Computed values

O4SnZr (space group Cmmm, No. 65) (under an applied pressure of 2 GPa) was studied in DFT-HSE06, where its longest Zr–neighbour distance in the first coordination sphere equals 2.100 Å and its volume strain ε_V equals -0.930 %.